First-principles data

r²SCAN gives triclinic CuMnO2 (P-1, no. 2) a maximum first-shell bond length around copper of 1.832 Å.